Computed values

SnSi₄Ge₂C (space group Cm, monoclinic), (001) in-plane biaxial strain of -1.5% by PET-OMat-S (machine-learned potential) → V/N 19.2 Å³ per atom
NH₄N₂SO₂F₅ (space group P2₁/m, monoclinic) by r2SCAN+rVV10 shifted to the HSE06 gap → static index of refraction (electronic only) 1.56, high-frequency dielectric constant 2.44, refractive index n (λ = 589 nm) 1.58, long-wavelength Δn 0.207, birefringence at 589 nm 0.229, Abbe coefficient 43
Na3Tl3HgCl8 (space group R-3m) by r2SCAN+rVV10 → computed bandgap 2.81 eV
zircon-type HfSiO₄, Neᵢ by the study of a defect (r2SCAN, against HSE06's band edges) → mid-gap defect formation energy in the most favourable chemical-potential limit 3.55 eV, interstitial E_f at EF = Eg/2 (elemental chemical potential) 3.55 eV
Hf₂ZrS₅Se (space group Cm, monoclinic) by r2SCAN+D3(BJ)-ATM → direction-averaged hole mass mh (harmonic mean) 0.786 m0
HfZrO4 (space group Pc), F on O's site next to La on Hf's site, an ordered alloy by DFT-HSE06 (remark: shallow levels aren't counted) → lowest stable charge state q_min -2 e
CuZn (space group Pnma, orthorhombic) by DFT-r2SCAN → computed bandgap 0.00 eV [measured: CuZn (Pm-3m): band gap = 0 eV (metallic, no gap)]
CeAuCd(101̄1) surface (space group P6̄2m, hexagonal), terminated by Ce over Cd by DFT-r2SCAN → E_vac − EF 2.78 eV
HfSnO₄ (space group Cmmm, orthorhombic) by DFT-r2SCAN → electron polaron coupling constant α 1.47, electron polaron binding energy 113 meV, electron polaron effective mass 0.48 m0, Frohlich coupling strength for holes 3.25, polaron binding energy for holes 257 meV, polaron effective mass mp* (holes) 3.6 m0
LaYAl₂O₆ (space group Pmc2₁, orthorhombic) by DFT-HSE06 → magnetic moment per atom 0.00 μ_B/atom
orthorhombic perovskite YCoO₃, Zr_Y, host decomposition products as atomic reservoirs by r2SCAN with HSE06 band edges → formation energy for EF in the middle of the band gap 0.24 eV
SrIrPd₂Ga₄ (space group R3̄m, rhombohedral) by DFT-r2SCAN → shortest Pd–Ga distance 2.59 Å, shortest Ir–Ga distance 2.61 Å, shortest Sr–Ga distance 3.23 Å